DFT results

Within r²SCAN, monoclinic scandium indium germanide (Sc2InGe) [P21/m] is found to have a volume-normalized absorption cross section of a small nanosphere in water (400–700 nm) of 15 μm²/μm³ and a volume-normalized absorption cross section of a small nanosphere in water (700–1350 nm) of 7.9 μm²/μm³.

CaFeTa2N4 [Cmcm] was studied in r²SCAN, where its electronic density of states N(EF) with SO coupling equals 0.09 per eV per atom and its atomisation energy per atom including spin-orbit effects equals 6.20 eV per atom.

Pd2ZrTe4 [Cmcm] was studied in r²SCAN, where its volume-normalized absorption cross section of a small nanosphere in water (400–700 nm) equals 18 μm²/μm³ and its volume-normalized absorption cross section of a small nanosphere in water (700–1350 nm) equals 4.0 μm²/μm³.

Within PBEsol, vanadium replacing Ti in orthorhombic hafnium titanium boride (HfTi2B4) [Immm] (1/10 substitution) is found to have an energy of substitution of 0.19 eV.